Calculations on ordered Mg0.25Cd0.25Zn0.5S (Pm) with MACE-MPA-0+D3(BJ) (machine-learned potential) yield a unit cell volume (8 atoms) of 172.1 Å³ and a volume per atom of 21.52 Å³.